Computed values

Task: estimate the r²SCAN+rVV10 result for Sr3CaY3Se8 (R-3m).
Answer: per-atom electron population of the occupied Y(4d) states 1.9, per-atom electron population of the occupied Se(4p) states 5.0 and EF-referenced center of mass of the occupied Se 4p partial DOS -3.91 eV

Q: What does DFT-r2SCAN give for Y4Fe7Ge6 (Im-3m)?
A: The per-atom electron population of the occupied Y(4d) states is 2.3, the EF-referenced center of mass of the occupied Y 4d partial DOS is -2.38 eV, the per-atom electron population of the occupied Fe(3d) states is 6.7, the EF-referenced center of mass of the occupied Fe 3d partial DOS is -2.20 eV, the per-atom electron population of the occupied Ge(4s) states is 1.4 and the EF-referenced center of mass of the occupied Ge 4s partial DOS is -8.84 eV.

Task: estimate the r²SCAN+U result for PbCoOsO6 (P312).
Answer: per-atom electron population of the occupied Os(5d) states 4.9, mean energy of the filled osmium 5d states measured from the valence band edge -5.70 eV, per-atom electron population of the occupied O(2p) states 4.8 and mean energy of the filled oxygen 2p states measured from the valence band edge -4.04 eV

Q: What does r²SCAN+rVV10 give for BaSn3Sb2 (C2/m)?
A: The per-atom electron population of the occupied Sb(5s) states is 1.7, the EF-referenced center of mass of the occupied Sb 5s partial DOS is -9.22 eV, the per-atom electron population of the occupied Sb(5p) states is 3.8 and the EF-referenced center of mass of the occupied Sb 5p partial DOS is -2.58 eV.

Task: estimate the r²SCAN+U result for Sr2MnIrO6 (I4/m).
Answer: per-atom electron population of the occupied Mn(3d) states 4.9, EF-referenced center of mass of the occupied Mn 3d partial DOS -4.35 eV, per-atom electron population of the occupied Ir(5d) states 6.3, EF-referenced center of mass of the occupied Ir 5d partial DOS -4.98 eV, per-atom electron population of the occupied O(2p) states 5.1 and EF-referenced center of mass of the occupied O 2p partial DOS -3.96 eV

Q: What does DFT-r2SCAN give for La2Ni6ZnGe (C2/m)?
A: The per-atom electron population of the occupied La(5d) states is 2.3, the EF-referenced center of mass of the occupied La 5d partial DOS is -2.63 eV, the per-atom electron population of the occupied La(4f) states is 0.2, the EF-referenced center of mass of the occupied La 4f partial DOS is -1.78 eV, the per-atom electron population of the occupied Ni(3d) states is 8.9 and the EF-referenced center of mass of the occupied Ni 3d partial DOS is -1.97 eV.

Q: What does DFT-r2SCAN give for VRh4CuGa2 (P4/mmm)?
A: The per-atom electron population of the occupied Ga(4s) states is 1.2, the EF-referenced center of mass of the occupied Ga 4s partial DOS is -7.66 eV, the per-atom electron population of the occupied Ga(4p) states is 2.3 and the EF-referenced center of mass of the occupied Ga 4p partial DOS is -4.21 eV.

Task: estimate the r²SCAN+rVV10 result for KNa4SnSb3 (P21/c).
Answer: per-atom electron population of the occupied K(3p) states 6.0, mean energy of the filled potassium 3p states measured from the valence band edge -14.47 eV, per-atom electron population of the occupied Sn(5s) states 1.4, mean energy of the filled tin 5s states measured from the valence band edge -7.64 eV, per-atom electron population of the occupied Sn(5p) states 2.5 and per-atom electron population of the occupied Sb(5s) states 1.7

Q: What does DFT-r2SCAN give for Nb6ZnIn (Cmmm)?
A: The per-atom electron population of the occupied Nb(4d) states is 4.3, the EF-referenced center of mass of the occupied Nb 4d partial DOS is -1.80 eV, the per-atom electron population of the occupied Zn(3d) states is 9.9, the EF-referenced center of mass of the occupied Zn 3d partial DOS is -7.04 eV, the per-atom electron population of the occupied In(5s) states is 1.0 and the EF-referenced center of mass of the occupied In 5s partial DOS is -6.64 eV.

Q: What does DFT-r2SCAN give for Ba2TaO4 (I4/mmm)?
A: The per-atom electron population of the occupied Ba(5p) states is 5.9, the EF-referenced center of mass of the occupied Ba 5p partial DOS is -14.80 eV, the per-atom electron population of the occupied Ta(5d) states is 2.6, the EF-referenced center of mass of the occupied Ta 5d partial DOS is -6.12 eV, the per-atom electron population of the occupied O(2p) states is 5.1 and the EF-referenced center of mass of the occupied O 2p partial DOS is -6.06 eV.

Task: estimate the DFT-r2SCAN result for SrMgAg (P-62m).
Answer: per-atom electron population of the occupied Ag(4d) states 9.9 and EF-referenced center of mass of the occupied Ag 4d partial DOS -5.11 eV

Task: estimate the r²SCAN+rVV10 result for Ba3PdAs4 (Immm).
Answer: per-atom electron population of the occupied Ba(5p) states 6.0, EF-referenced center of mass of the occupied Ba 5p partial DOS -13.72 eV, per-atom electron population of the occupied Pd(4d) states 9.3, EF-referenced center of mass of the occupied Pd 4d partial DOS -3.23 eV, per-atom electron population of the occupied As(4s) states 1.7 and EF-referenced center of mass of the occupied As 4s partial DOS -10.59 eV

Task: estimate the r²SCAN+rVV10 result for K2PtBr6 (C2/m).
Answer: per-atom electron population of the occupied K(3p) states 6.0, mean energy of the filled potassium 3p states measured from the valence band edge -12.12 eV, per-atom electron population of the occupied Pt(5d) states 8.3, mean energy of the filled platinum 5d states measured from the valence band edge -3.30 eV, per-atom electron population of the occupied Br(4p) states 5.4 and mean energy of the filled bromine 4p states measured from the valence band edge -1.58 eV

Task: estimate the DFT-r2SCAN result for Ca3Ga3SbSi2O14 (P321).
Answer: per-atom electron population of the occupied Sb(5p) states 1.0, mean energy of the filled antimony 5p states measured from the valence band edge -3.97 eV, per-atom electron population of the occupied Si(3p) states 0.9, mean energy of the filled silicon 3p states measured from the valence band edge -3.46 eV, per-atom electron population of the occupied O(2p) states 5.1 and mean energy of the filled oxygen 2p states measured from the valence band edge -1.97 eV

Q: What does DFT-r2SCAN give for CoNi2 (Immm)?
A: The per-atom electron population of the occupied Co(3d) states is 7.7, the EF-referenced center of mass of the occupied Co 3d partial DOS is -3.03 eV, the per-atom electron population of the occupied Ni(3d) states is 8.8 and the EF-referenced center of mass of the occupied Ni 3d partial DOS is -2.36 eV.

Task: estimate the DFT-r2SCAN result for Th3As2N2 (C2/m).
Answer: per-atom electron population of the occupied As(4p) states 3.8, mean energy of the filled arsenic 4p states measured from the valence band edge -1.59 eV, per-atom electron population of the occupied N(2p) states 3.8 and mean energy of the filled nitrogen 2p states measured from the valence band edge -2.81 eV

Q: What does DFT-r2SCAN give for EuCdSn (P63mc)?
A: The per-atom electron population of the occupied Eu(5d) states is 1.8, the EF-referenced center of mass of the occupied Eu 5d partial DOS is -2.92 eV, the per-atom electron population of the occupied Eu(4f) states is 6.9, the EF-referenced center of mass of the occupied Eu 4f partial DOS is -0.36 eV, the per-atom electron population of the occupied Cd(4d) states is 9.9 and the EF-referenced center of mass of the occupied Cd 4d partial DOS is -9.45 eV.

Q: What does r²SCAN+rVV10 give for C4H6ClN3Zn (P21/c)?
A: The per-atom electron population of the occupied H(1s) states is 0.6, the mean energy of the filled hydrogen 1s states measured from the valence band edge is -4.38 eV, the per-atom electron population of the occupied Cl(3p) states is 5.7 and the mean energy of the filled chlorine 3p states measured from the valence band edge is -0.76 eV.

Task: estimate the DFT-r2SCAN result for BaBiNbO6 (P-31c).
Answer: per-atom electron population of the occupied Nb(4d) states 2.5, mean energy of the filled niobium 4d states measured from the valence band edge -2.96 eV, per-atom electron population of the occupied O(2p) states 5.0 and mean energy of the filled oxygen 2p states measured from the valence band edge -1.55 eV

Q: What does DFT-r2SCAN give for TaWMo6 (P4/mmm)?
A: The per-atom electron population of the occupied Ta(5d) states is 3.9, the EF-referenced center of mass of the occupied Ta 5d partial DOS is -2.61 eV, the per-atom electron population of the occupied W(5d) states is 4.8, the EF-referenced center of mass of the occupied W 5d partial DOS is -2.92 eV, the per-atom electron population of the occupied Mo(4d) states is 5.2 and the EF-referenced center of mass of the occupied Mo 4d partial DOS is -2.79 eV.

Task: estimate the DFT-r2SCAN result for LaTiTaO6 (Pna21).
Answer: per-atom electron population of the occupied La(5d) states 1.1, mean energy of the filled lanthanum 5d states measured from the valence band edge -2.64 eV, per-atom electron population of the occupied La(4f) states 0.2, mean energy of the filled lanthanum 4f states measured from the valence band edge -1.58 eV, per-atom electron population of the occupied Ti(3d) states 1.9 and mean energy of the filled titanium 3d states measured from the valence band edge -2.87 eV

Q: What does DFT-r2SCAN give for Zr3Fe4Ge4 (Immm)?
A: The per-atom electron population of the occupied Ge(4p) states is 3.2 and the EF-referenced center of mass of the occupied Ge 4p partial DOS is -3.63 eV.

Q: What does DFT-r2SCAN give for La3Au4Ge2 (C2/m)?
A: The per-atom electron population of the occupied La(5d) states is 2.0, the EF-referenced center of mass of the occupied La 5d partial DOS is -2.76 eV, the per-atom electron population of the occupied La(4f) states is 0.2, the EF-referenced center of mass of the occupied La 4f partial DOS is -1.91 eV, the per-atom electron population of the occupied Au(5d) states is 9.6 and the EF-referenced center of mass of the occupied Au 5d partial DOS is -4.90 eV.

Q: What does DFT-r2SCAN give for NpOs2Si2 (I4/mmm)?
A: The per-atom electron population of the occupied Np(6d) states is 2.5, the EF-referenced center of mass of the occupied Np 6d partial DOS is -3.31 eV, the per-atom electron population of the occupied Np(5f) states is 4.0, the EF-referenced center of mass of the occupied Np 5f partial DOS is -0.97 eV, the per-atom electron population of the occupied Os(5d) states is 7.2 and the EF-referenced center of mass of the occupied Os 5d partial DOS is -2.83 eV.